DFT results

Crystal & Case & Functional & Remark & Defect formation enthalpy in charge state +1 [eV] & Defect formation enthalpy in charge state 0 [eV] & Defect formation enthalpy in charge state -1 [eV] & Defect formation enthalpy in charge state -2 [eV] \\
\hline
amorphous O0.6667Zr0.3333 & Ti on the Zr site, mean of the sampled sites, εF = ε_VBM, elemental reference states ω-Ti and ω-Zr & r²SCAN & the same calculation in HSE06 failed its lab check; a learned potential made the glass & 1.37 & 1.54 & 4.66 & 8.56 \\